Ba$_2$Pd$_4$Ge$_3$Bi [No. 115] by r²SCAN => optical reflectivity R at 450 nm 32 %, optical reflectivity R at 550 nm 58 %, optical reflectivity R at 633 nm 66 %, optical reflectivity R at 650 nm 66 %
Zr$_2$Ta$_3$Ru [No. 194] by r²SCAN => optical reflectivity R at 450 nm 51 %, optical reflectivity R at 550 nm 61 %, optical reflectivity R at 633 nm 65 %, optical reflectivity R at 650 nm 65 %
Y$_2$NiPt [No. 31] by r²SCAN => optical reflectivity R at 450 nm 54 %, optical reflectivity R at 550 nm 56 %, optical reflectivity R at 633 nm 55 %, optical reflectivity R at 650 nm 55 %
Zr$_2$Rh$_2$Cu$_2$InAl [No. 115] by r²SCAN => optical reflectivity R at 450 nm 51 %, optical reflectivity R at 550 nm 47 %, optical reflectivity R at 633 nm 37 %, optical reflectivity R at 650 nm 37 %
La$_3$Mg$_3$Ir$_2$Pd [No. 189] by r²SCAN => optical reflectivity R at 450 nm 53 %, optical reflectivity R at 550 nm 52 %, optical reflectivity R at 633 nm 54 %, optical reflectivity R at 650 nm 54 %
La$_4$Zn$_3$Sb$_8$ [No. 121] by r2SCAN+rVV10 => optical reflectivity R at 450 nm 47 %, optical reflectivity R at 550 nm 46 %, optical reflectivity R at 633 nm 41 %, optical reflectivity R at 650 nm 41 %
La$_2$In$_3$ [No. 127] by r²SCAN => optical reflectivity R at 450 nm 55 %, optical reflectivity R at 550 nm 55 %, optical reflectivity R at 633 nm 59 %, optical reflectivity R at 650 nm 59 %
SnNbSe$_2$ [No. 194] by r²SCAN => optical reflectivity R at 450 nm 42 %, optical reflectivity R at 550 nm 39 %, optical reflectivity R at 633 nm 44 %, optical reflectivity R at 650 nm 45 %
YPt2Al [P63/mmc] by r²SCAN => optical reflectivity R at 450 nm 44 %, optical reflectivity R at 550 nm 48 %, optical reflectivity R at 633 nm 57 %, optical reflectivity R at 650 nm 59 %
Y$_4$Ge$_2$N [No. 139] by r²SCAN => optical reflectivity R at 450 nm 34 %, optical reflectivity R at 550 nm 45 %, optical reflectivity R at 633 nm 42 %, optical reflectivity R at 650 nm 42 %
Y2IrAu3Ga4 [P-4m2] by r²SCAN => optical reflectivity R at 450 nm 46 %, optical reflectivity R at 550 nm 52 %, optical reflectivity R at 633 nm 56 %, optical reflectivity R at 650 nm 57 %
Mg$_{15}$Si [No. 187] by r²SCAN => optical reflectivity R at 450 nm 88 %, optical reflectivity R at 550 nm 88 %, optical reflectivity R at 633 nm 87 %, optical reflectivity R at 650 nm 87 %
Sc$_4$FeAg$_3$ [No. 123] by r²SCAN => optical reflectivity R at 450 nm 40 %, optical reflectivity R at 550 nm 39 %, optical reflectivity R at 633 nm 48 %, optical reflectivity R at 650 nm 49 %
Sc$_4$AsPTe$_2$ [No. 10] by r²SCAN => optical reflectivity R at 450 nm 32 %, optical reflectivity R at 550 nm 33 %, optical reflectivity R at 633 nm 34 %, optical reflectivity R at 650 nm 34 %
Zr5AlPb3 [P63/mcm] by r²SCAN => optical reflectivity R at 450 nm 45 %, optical reflectivity R at 550 nm 49 %, optical reflectivity R at 633 nm 52 %, optical reflectivity R at 650 nm 52 %
Sr$_3$MgGa$_2$ [No. 123] by r²SCAN => optical reflectivity R at 450 nm 57 %, optical reflectivity R at 550 nm 65 %, optical reflectivity R at 633 nm 66 %, optical reflectivity R at 650 nm 66 %